First-principles data

a learned potential, harmonic, on a structure that the potential relaxed and DFT didn't gives NaCa3SbO6 (R-3c) (element: Sb) an edge ratio ν_high/ν_low of the lowest-lying vibrational band gap predicted by an ML potential (1 for a gapless spectrum) of 1.05, a ZPE (MLIP) of 61.8 meV per atom, a S_vib (298 K, MLIP) of 216 J/(mol K), a centroid of the Sb partial VDOS from a machine-learned force field (MLFF) of 256 cm⁻¹ and a single-axis rms vibrational amplitude of antimony at 298 K with a machine learning interatomic potential of 0.055 Å.
PBEsol, harmonic gives rhombohedral magnesium hafnium oxide MgHfO3 (R3c, no. 161) an edge ratio ν_high/ν_low of the lowest-frequency vibrational band gap calculated with PBEsol (1 if no gap opens) of 1.33, a ZPE (PBEsol) of 66.6 meV per atom and a vibrational entropy at 298 K (PBEsol) of 91.5 J/(mol K).
PET-OMat, quasi-harmonic to first order, at constant pressure, on a structure that the potential relaxed and DFT didn't gives LaTiOsO6 (C2/m) a heat capacity at constant pressure at 300 K by a learned potential of 180.0 J/(mol K).
r2SCAN+rVV10, harmonic predicts that tetragonal RbOH·2H2O (I4mm, no. 107) has an upper-to-lower edge frequency ratio of the lowest phonon band gap (r2SCAN, 1 if no gap) of 1.04, a zero-point energy EZP from r2SCAN phonons of 195.6 meV per atom, a phonon entropy at 298 K calculated with r2SCAN of 152.1 J/(mol K) and a harmonic heat capacity CV at 298 K (r2SCAN) of 115.2 J/(mol K).
a learned potential, harmonic, at constant volume, on a structure that the potential relaxed and DFT didn't predicts that cubic gadolinium iridium hydride GdIrH6 (F-43m, no. 216) (element: H) has a lattice specific heat Cv at 298 K (harmonic phonons, ML potential) of 84.8 J/(mol K).
PET-OMAD-S (machine-learned potential) gives cubic strontium boride SrB6 (Pm-3m, no. 221) a lowest zone-center optical phonon frequency (negative if imaginary) of 209.8 cm⁻¹, an isotropically averaged linear thermal expansion coefficient (TEC) at room temperature of 5.496 ppm/°C, a Grüneisen parameter at room temperature of 0.991, a Cp (300 K) of 97.44 J/(mol K) and an entropy at 298.15 K of 78.26 J/(mol K). In the lab, it shows a linear thermal expansion coefficient of 6.7 10⁻⁶/K (293 to 1073 K).
PBEsol, quasi-harmonic to first order, at constant pressure, with the electrons' part, if any gives cubic Pd-Ga compound Pd3Ga7 (Im-3m, no. 229) a molar heat capacity Cp at room temperature using the PBEsol functional of 246 J/(mol K).
DFT (PBEsol) gives tetragonal ordered In0.5Sc0.5N (P-4m2, no. 115) a lowest zone-center optical phonon frequency (negative if imaginary) of 160.3 cm⁻¹, an average ε∞ of 6.888, an isotropically averaged linear thermal expansion coefficient (TEC) at room temperature of 3.229 ppm/°C, a Grüneisen parameter at room temperature of 0.635, a Cp (300 K) of 38.42 J/(mol K) and an entropy at 298.15 K of 40.28 J/(mol K).